Computed values

hexagonal K3P in P63/mmc, no. 194; DFT-HSE06; volume of the conventional unit cell 282.5 Å³; number of atoms in the cell 8; volume per atom 35.31 Å³
cubic PdCuBe4 in F-43m, no. 216; r2SCAN+rVV10; cell volume V 223.9 Å³; number of formula units Z 4
orthorhombic Cs2Li3CrTe4 in Ibam, no. 72; DFT-r2SCAN; volume of the unit cell 1323 Å³; number of atoms in the cell 40; volume per atom 33.07 Å³
orthorhombic Hg3Tl in Cmcm, no. 63; DFT-r2SCAN; cell volume 448.3 Å³; number of atoms in the cell 16
orthorhombic AgBiAsI in Pmc21, no. 26; DFT-PBE; conventional cell volume 261.4 Å³; number of formula units Z 2
orthorhombic RbHg4 in Cmmm, no. 65; DFT-r2SCAN; cell volume (10 atoms) 340.8 Å³; volume per atom 34.08 Å³
rhombohedral Zr2PSe2 in R-3m, no. 166; r2SCAN+rVV10; volume of the conventional unit cell (hexagonal axes) 336.8 Å³; number of formula units Z 3
trigonal Mo2Re2S3Te5 in P3m1, no. 156; rVV10; volume of the unit cell 278.5 Å³; number of atoms in the cell 12; volume per atom 23.21 Å³
rhombohedral Lu2Co3Be14 in R-3m, no. 166; DFT-r2SCAN; conventional cell volume (hexagonal axes, 57 atoms) 583.1 Å³
monoclinic TiPdSi2 in P21/m, no. 11; DFT (LDA); unit cell volume 115.2 Å³; number of atoms in the cell 8; volume per atom 14.40 Å³
rhombohedral Al4BNP4 in R3m, no. 160; mBEEF; volume of the conventional unit cell (hexagonal axes) 492.1 Å³; number of formula units Z 3; volume per atom 16.40 Å³
KBa2Mn2Bi5 in Ama2; DFT-r2SCAN; cell volume 1376 Å³; number of atoms in the cell 40; volume per atom 34.39 Å³
trigonal Sr6RhPt in P-31c, no. 163; DFT-r2SCAN; conventional cell volume (16 atoms) 667.0 Å³
RuTeSe in P2/m; PET-MAD-S 1.6 (machine-learned potential); conventional cell volume (Z = 2) 125.9 Å³
orthorhombic NH4CrCl3 in Pnma, no. 62; r2SCAN+rVV10; volume of the conventional unit cell 476.6 Å³; number of formula units Z 4
tetragonal Hf2CrPt in P4/mmm, no. 123; SevenNet-0 (machine-learned potential) (remark: doubtful: it relaxed to a cell whose proportions differ from the given one's by over 8%); volume of the conventional unit cell (4 atoms) 69.92 Å³